## Sn₂GeTe₃Se (space group Cm)
HISS+SOC results
conventional cell volume (Z = 2): 421.2 Å³

## Ir3Sn2S2 (space group R-3m)
DFT (PBEsol) results
unit-cell volume (hexagonal axes, 21 atoms): 373.4 Å³

## LiN2 (space group R-3m)
vdW-DF3-opt2 results
conventional cell volume (hexagonal axes): 83.88 Å³
number of atoms in the cell: 9

## TiNbRu2 (space group P4/mmm)
revTPSS results
unit-cell volume (Z = 1): 59.90 Å³

## ZrRuPtSi₂ (space group I-4m2)
DFT (PBEsol) results
unit cell volume (Z = 2): 153.6 Å³
volume per atom: 15.36 Å³

## Cd7STe6 (space group R-3m)
DFT-LDA results
cell volume V (hexagonal axes): 1073 Å³
number of atoms in the cell: 42
volume per atom: 25.55 Å³

## Ni₃Rh₂ (space group Immm)
OFR2 results
unit-cell volume (Z = 2): 119.0 Å³

## Mn₂B (space group I4/mcm)
DFT (PBEsol) results
unit cell volume (Z = 4): 102.7 Å³

## Y3C2 (space group R-3m)
HSE06+D3(BJ) results
unit cell volume (hexagonal axes, 15 atoms): 306.2 Å³

## TiSi₃O₈ (space group C2/m)
LAK results
volume of the unit cell (24 atoms): 204.6 Å³

## In2GaAl2Sb5 (space group R3m)
PET-MAD-S 1.6 (machine-learned potential) results
cell volume V (hexagonal axes): 945.9 Å³
number of formula units Z: 3

## Zn₂Zr₃O₈ (space group C2/m)
r2SCAN meta-GGA results
unit cell volume: 333.2 Å³
number of atoms in the cell: 26

## EuMg₅ (space group F-43m)
MACE-MPA-0 (machine-learned potential) results
conventional cell volume (24 atoms): 631.5 Å³

## CdIn₂SiAs₃P (space group Cm)
HSE06 hybrid DFT results
unit-cell volume (Z = 2): 407.5 Å³
volume per atom: 25.47 Å³

## Ta₂NbMoCo₁₂ (space group Imm2)
DFT (PBE) results
unit-cell volume (Z = 2): 378.7 Å³

## Zn₅SeS₃Te (space group Cm)
r2SCAN meta-GGA results
volume of the unit cell: 436.1 Å³
number of atoms in the cell: 20

## MgCdSc₈Zr₂ (space group I4/mmm)
PET-MAD-S 1.6 (machine-learned potential) results
cell volume (24 atoms): 574.8 Å³

## Zr3Bi (space group P63/mmc)
PET-OMat-S (machine-learned potential) results
volume of the unit cell (Z = 2): 185.0 Å³
volume per atom: 23.12 Å³

## Ba2ZrTiO6 (space group P4/mmm)
r2SCAN meta-GGA results
unit cell volume (10 atoms): 138.1 Å³

## Ba₈Sr₇MgTi₁₆O₄₈ (space group I4/mmm)
r2SCANh results
cell volume V (Z = 2): 1947 Å³

## AsF5 (space group P63/mmc)
r2SCAN+rVV10 results
conventional cell volume: 164.4 Å³
number of atoms in the cell: 12

## Mg2CuGaSe4 (space group I-42m)
DFT (PBEsol) results
unit cell volume: 380.2 Å³
number of atoms in the cell: 16

## Mn(HF₂)₂ (space group Fddd)
r2SCAN+U+rVV10 results
volume of the unit cell: 512.4 Å³
number of formula units Z: 8
volume per atom: 9.150 Å³

## Ca₃AlN (space group P6₃/mmc)
DFT (PBE) results
unit-cell volume (10 atoms): 252.7 Å³

## Fe₃Rh₃Pt₂ (space group Pmmm)
r2SCAN meta-GGA results
unit-cell volume (8 atoms): 109.5 Å³

## NaLiAuF₆ (space group P-31c)
DFT (PBEsol) results
volume of the conventional unit cell: 240.4 Å³
number of atoms in the cell: 18

## LaAu₆ (space group C2/c)
r2SCAN meta-GGA results
unit cell volume (Z = 4): 562.8 Å³

## orthorhombic GeSe
HSE06+D3 results
volume of the conventional unit cell (8 atoms): 185.9 Å³
volume per atom: 23.24 Å³

## YTi₂Ni₉ (space group R-3m)
r2SCAN meta-GGA results
conventional cell volume (hexagonal axes): 454.3 Å³
number of atoms in the cell: 36

## NbCoNiSi₂ (space group I-4m2)
SevenNet-0 (machine-learned potential) results
remark: doubtful: it relaxed to a cell whose proportions differ from the given one's by over 8%
unit cell volume: 130.4 Å³
number of formula units Z: 2

## RhPtAl₂ (space group P4/mmm)
MACE-MPA-0 (machine-learned potential) results
unit cell volume: 56.34 Å³
number of formula units Z: 1

## SiBr3 (space group C2/m)
SevenNet-l3i5+D3(BJ) (machine-learned potential) results
cell volume (16 atoms): 539.6 Å³